Calculated properties

Ti₂Cs₃Br₉ (Cmc2₁)
functional: r2SCAN+U+rVV10
slope of E_g versus pressure: -65.8 meV/GPa
calculated band gap volume deformation potential: 1.02 eV
calculated direct-gap volume deformation potential a_V: 1.02 eV
d(log moment)/d(log volume): 0.06
bulk modulus under hydrostatic loading: 15.5 GPa